Computed values

Sc₄AuZn₃ (space group P4/mmm)
functional: HSEsol
cell volume: 146.7 Å³
number of formula units Z: 1

ScAl₂Si (space group I-4m2)
functional: DFT (PBEsol)
volume of the unit cell (Z = 2): 129.5 Å³

hafnium digermanide (space group Cmcm)
functional: rev-vdW-DF2
unit cell volume: 220.4 Å³
number of formula units Z: 4
volume per atom: 18.37 Å³

Hg₆(PF₆)Te₄F₃ (space group P1)
functional: DFT (r2SCAN)
volume of the conventional unit cell: 578.6 Å³
number of formula units Z: 1